r2SCAN with HSE06 band edges predicts that a Cr_i center in cubic diamond (carbon) has a transition level above valence band (+2/+1) of 0.61 eV, a transition level below conduction band (+2/+1) of 4.70 eV, a transition level above valence band (+1/0) of 1.33 eV, a transition level below conduction band (+1/0) of 3.97 eV, a transition level above valence band (0/-1) of 3.80 eV and a transition level below conduction band (0/-1) of 1.50 eV. HSE06 predicts that a Cd_i center in ordered Mg0.2Cd0.8Te (space group I-4m2) (remark: further charges may be stable) has a transition level above valence band (+2/+1) of 1.55 eV, a transition level below conduction band (+2/+1) of 0.31 eV, a transition level above valence band (+1/0) of 1.71 eV and a transition level below conduction band (+1/0) of 0.15 eV. r2SCAN with HSE06 band edges predicts that interstitial vanadium in orthorhombic bismuth vanadium tetraoxide (remark: further charges may be stable) has a transition level above valence band (+2/+1) of 2.90 eV. DD-RSH-CAM predicts that a Va_O center in Wadsley–Roth Nb9VO25 (site 8g at 0.18 0.78 0.01) (remark: further charges may be stable; By its imaginary polar vibration the perfect crystal would distort at 0 K, and these numbers are for the undistorted form) has a transition level above valence band (+2/+1) of 4.52 eV, a transition level below conduction band (+2/+1) of 0.00 eV, a transition level above valence band (+1/0) of 4.52 eV and a transition level below conduction band (+1/0) of 0.00 eV.